{"formula": "trigonal Ga5BP4Sb2", "sg": "P3m1", "xc": "DFT-PBEsol", "E_form [eV per atom]": 0.0}
{"formula": "cubic Rb2PaUS6", "sg": "Fm-3m", "xc": "r2SCAN+rVV10", "E_form [eV per atom]": -1.7}
{"formula": "clinohedrite (CaZnSiO4·H2O)", "xc": "DFT-PBEsol", "E_form [eV per atom]": -2.2}
{"formula": "CoRh3Sb4", "sg": "Pm", "xc": "DFT-r2SCAN", "E_form [eV per atom]": -0.4}
{"formula": "tetragonal VMo4Ir5", "sg": "P4/mmm", "xc": "DFT-HSE06", "remark": "doubtful: it includes the strain energy of another functional's geometry", "E_form [eV per atom]": -0.4}
{"formula": "monoclinic HfTiN", "sg": "P2/m", "xc": "DFT (LDA)", "remark": "doubtful: it includes the strain energy of another functional's geometry", "E_form [eV per atom]": -1.5}
{"formula": "tetragonal La5Ni2In", "sg": "I4/mcm", "xc": "DFT-r2SCAN", "E_form [eV per atom]": -0.3}
{"formula": "triclinic YLu3S8", "sg": "P1", "xc": "PET-OMat-S (machine-learned potential)", "E_form [eV per atom]": -1.7}
{"formula": "triclinic CdSb2H4F16", "sg": "P-1", "xc": "r2SCAN+rVV10", "E_form [eV per atom]": -2.2}
{"formula": "TlMn3O8", "sg": "C2/m", "xc": "r2SCAN+U", "E_form [eV per atom]": -1.3}
{"formula": "Cd4GeSiO8", "sg": "P2/m", "xc": "DFT-r2SCAN", "E_form [eV per atom]": -1.7}
{"formula": "triclinic PtSc6I10", "sg": "P-1", "xc": "r2SCAN+rVV10", "E_form [eV per atom]": -1.3}
{"formula": "orthorhombic Ag2MnGeTe4", "sg": "Pmn21", "xc": "r2SCAN+rVV10", "E_form [eV per atom]": -0.2}
{"formula": "orthorhombic ordered Mg0.2Cd0.8S0.8Se0.2", "sg": "Imm2", "xc": "DFT-r2SCAN", "E_form [eV per atom]": -1.0}
{"formula": "hexagonal UCuGa", "sg": "P63/mmc", "xc": "DFT-r2SCAN", "E_form [eV per atom]": -0.2}
{"formula": "tetragonal TiP2S6", "sg": "P42/m", "xc": "DFT-r2SCAN", "E_form [eV per atom]": -0.6}
{"formula": "CaNiSn2", "sg": "Cmcm", "xc": "DFT-r2SCAN", "E_form [eV per atom]": -0.5}
{"formula": "rhombohedral MgCdZn5O7", "sg": "R3m", "xc": "SCAN+rVV10", "remark": "doubtful: it includes the strain energy of another functional's geometry", "E_form [eV per atom]": -1.8}
{"formula": "orthorhombic HfSnO4", "sg": "Cmmm", "xc": "MACE-MPA-0 (machine-learned potential)", "E_form [eV per atom]": -2.7}
{"formula": "triclinic C10H10Cl2CdN6O2", "sg": "P-1", "xc": "HSE06+D3(BJ)", "remark": "doubtful: it includes the strain energy of another functional's geometry", "E_form [eV per atom]": -0.3}
{"formula": "Au2In3Ag", "sg": "R3m", "xc": "mBEEF", "remark": "doubtful: it includes the strain energy of another functional's geometry", "E_form [eV per atom]": -0.3}
{"formula": "HgN6", "sg": "P21/c", "xc": "rev-vdW-DF2", "E_form [eV per atom]": 0.7, "experiment": "HgN6 (Pca21): formation enthalpy 133 kcal/mol, or 0.8239 eV/atom (single crystal, 298 K)"}
{"formula": "monoclinic Sr2Ti4O9F2", "sg": "C2/m", "xc": "DFT-r2SCAN", "E_form [eV per atom]": -3.5}
{"formula": "TiNb2", "sg": "Cmcm", "xc": "DFT-PBEsol", "E_form [eV per atom]": 0.0}
{"formula": "HgInCl", "sg": "F-43m", "xc": "vdW-DF2", "E_form [eV per atom]": -0.7}
{"formula": "triclinic Ti2ON2", "sg": "P1", "xc": "DFT-r2SCAN", "E_form [eV per atom]": -2.1}
{"formula": "monoclinic RaSn2O2(OH)2", "sg": "P21/m", "xc": "r2SCAN+rVV10", "E_form [eV per atom]": -1.7}
{"formula": "Ge2MoN4", "sg": "R3m", "xc": "DFT-r2SCAN", "E_form [eV per atom]": -0.3}
{"formula": "trigonal PdF3", "sg": "P321", "xc": "DFT-r2SCAN", "E_form [eV per atom]": -1.4, "experiment": "Pd2F6 (R-3): formation enthalpy -967.4 kJ/mol (298.15 K, fluorine bomb calorimetry)"}
{"formula": "orthorhombic NbInGa", "sg": "Cmcm", "xc": "DFT-r2SCAN", "E_form [eV per atom]": -0.2}
{"formula": "Nb5Ge3B", "sg": "P63/mcm", "xc": "DFT-r2SCAN", "E_form [eV per atom]": -0.6}
{"formula": "ScSnSbS5", "sg": "P-1", "xc": "r2SCAN+rVV10", "E_form [eV per atom]": -0.9}